MnRuP [P-62m] by r2SCAN => ρλ figure of merit along the worst transport axis 46.8 ×10⁻¹⁶ Ω m², transport spin polarisation -56 %